Ti₂Te₃ [P-31c]; r2SCAN+rVV10; volume of the unit cell (Z = 4) 502.8 Å³; volume per atom 25.14 Å³
Fe₂WV [P4/mmm]; DFT (PBEsol); cell volume V (4 atoms) 47.97 Å³
glaserite-type Ru₂NaRb₃O₈; r2SCANh; volume of the conventional unit cell 250.5 Å³; number of atoms in the cell 14
anatase-type ZrO2 [I41/amd]; PET-OMat-S+D3(BJ) (machine-learned potential); volume of the unit cell 172.6 Å³; number of formula units Z 4